First-principles data

## IIn$_{2}$LiS$_{3}$ (space group Cm, monoclinic)
PET-OMAD-S (machine-learned potential) results
G$_{H}$: 12.76 GPa
polycrystalline Young's modulus (Hill): 32.60 GPa
Poisson's ratio ν$_{H}$ in the Hill approximation: 0.277
aggregate compressional wave velocity V$_{P}$: 3.173 km/s
polycrystalline shear wave velocity: 1.762 km/s
Debye temperature (elastic): 195.9 K

## tungsten titanium silicide (WTiSi$_{2}$) (space group Imm2, orthorhombic)
SevenNet-l3i5 (machine-learned potential) results
G$_{H}$: 69.65 GPa
polycrystalline Young's modulus (Hill): 183.9 GPa
Poisson's ratio ν$_{H}$ in the Hill approximation: 0.320
aggregate compressional wave velocity V$_{P}$: 5.691 km/s
polycrystalline shear wave velocity: 2.926 km/s
Debye temperature (elastic): 398.3 K

## Mg4S2SeTe (space group Cm)
DFT (PBEsol) results
G$_{H}$: 14.36 GPa
polycrystalline Young's modulus (Hill): 39.12 GPa
Poisson's ratio ν$_{H}$ in the Hill approximation: 0.363
aggregate compressional wave velocity V$_{P}$: 4.748 km/s
polycrystalline shear wave velocity: 2.204 km/s

## GeN$_{4}$SiSn$_{2}$ (space group Cm, monoclinic)
PET-OMat-S (machine-learned potential) results
G$_{H}$: 81.40 GPa
polycrystalline Young's modulus (Hill): 196.2 GPa
maximum zone-centre vibrational frequency of the computational cell: 845.0 cm-1
enthalpy of mixing ΔH$_{mix}$ from the Ima2 end members SnGeN$_{2}$ and SnSiN$_{2}$: 1.622 meV/atom
Poisson's ratio ν$_{H}$ in the Hill approximation: 0.205
aggregate compressional wave velocity V$_{P}$: 6.050 km/s

## CS$_{2}$ (carbon disulfide) (space group P4$_{2}$/mnm, tetragonal)
r2SCAN+D3(BJ) results
G$_{H}$: 2.05 GPa
polycrystalline Young's modulus (Hill): 5.46 GPa
stiffness matrix element C11: 6.00 GPa
stiffness matrix element C12: 4.86 GPa
stiffness matrix element C13: 4.81 GPa

## Ir5LiAl4 (space group P4/mmm)
PET-MAD-S 1.6 (machine-learned potential) results
G$_{H}$: 119.6 GPa
polycrystalline Young's modulus (Hill): 298.5 GPa
stiffness matrix element C11: 350.8 GPa
stiffness matrix element C12: 121.4 GPa
stiffness matrix element C13: 115.8 GPa
stiffness matrix element C33: 368.2 GPa

## V-Ir-Zn compound V$_{2}$Ir$_{3}$Zn (space group P4/mmm, tetragonal)
PET-OMat-S (machine-learned potential) results
G$_{H}$: 99.31 GPa
polycrystalline Young's modulus (Hill): 259.7 GPa
stiffness matrix element C11: 378.1 GPa
stiffness matrix element C12: 129.4 GPa
stiffness matrix element C13: 173.5 GPa
stiffness matrix element C33: 313.2 GPa

## HgGa4As4Se (space group R3m)
DFT (PBEsol) results
G$_{H}$: 35.02 GPa
polycrystalline Young's modulus (Hill): 89.02 GPa
stiffness matrix element C11: 114.7 GPa
stiffness matrix element C12: 38.32 GPa
stiffness matrix element C13: 35.49 GPa
stiffness matrix element C33: 136.0 GPa